monoclinic hafnium oxide in P2₁/c, no. 14, W-S pair (W_Hf–S_O) | HSE06 (remark: some electrons of S_O–W_Hf(-3) may be the host's own; a level of S_O–W_Hf may be missing) | (3-/-) CTL above the VBM 5.36 eV | (3-/-) CTL below the CBM 0.32 eV
BaMg₃TiN₄ in Cm, no. 8, Al replacing Mg (Al_Mg), 2a site at (0.65, 0, 0.83) | r²SCAN with HSE06 band edges (remark: further charges may be stable) | (0/+) CTL above the VBM 3.02 eV | (0/+) CTL below the CBM 0.31 eV
glassy La₁₈.₁₈Hf₁₈.₁₈O₆₃.₆₄, Ag interstitial defect (Agᵢ), average over sites | r2SCAN (remark: the same calculation in HSE06 failed its lab check; a learned potential made the glass) | (+/2+) CTL above the VBM 0.30 eV | (0/+) CTL above the VBM 3.32 eV | (-/0) CTL above the VBM 2.74 eV | (-/+) CTL above the VBM 3.03 eV
Ba₅Si₂N₆ in P2₁2₁2₁, no. 19, Co replacing Si (Co_Si), 4a site at (0.19, 0.63, 0.81) | HSE06 | (2-/-) CTL above the VBM 1.98 eV | (2-/-) CTL below the CBM 0.50 eV
α-Al2O3 in R-3c, Ga on Al's site next to interstitial H | r2SCAN (remark: some electrons of Ga_Al–H_i(-2) may be the host's own; Ga_Al–H_i(-3) has rearranged away from the named sites; some electrons of Ga_Al–H_i(-3) may be the host's own) | (3-/2-) CTL above the VBM 7.24 eV
glassy Zr₁₈.₁₈Al₁₈.₁₈O₆₃.₆₄, O-site vacancy (V_O), average over sites | HSE06 (remark: this method failed its lab check; a learned potential made the glass) | (+/2+) CTL above the VBM 4.01 eV | (+/2+) CTL below the CBM 1.26 eV | (0/+) CTL above the VBM 4.03 eV | (0/+) CTL below the CBM 1.24 eV | (-/0) CTL above the VBM 4.76 eV | (-/0) CTL below the CBM 0.51 eV
4H-silicon carbide, vacancy-Cl pair (V_Si–Cl_C) | r2SCAN | (+/2+) CTL above the VBM 0.42 eV | (0/+) CTL above the VBM 1.15 eV | (-/0) CTL above the VBM 1.56 eV
Zn₃P₂S₈ in P4̄n2, no. 118, Fe replacing Zn (Fe_Zn), 4h site at (0, 0.5, 0.02) | r²SCAN with HSE06 band edges (remark: further charges may be stable) | (0/+) CTL above the VBM 0.70 eV | (0/+) CTL below the CBM 2.76 eV | (-/0) CTL above the VBM 2.47 eV | (-/0) CTL below the CBM 0.99 eV | (3-/-) CTL above the VBM 3.38 eV | (3-/-) CTL below the CBM 0.08 eV